Simulation summary

With GGA-PBEsol, we obtain for hcp Ag a unit cell volume of 33.29 Å³ and a number of atoms in the cell of 2.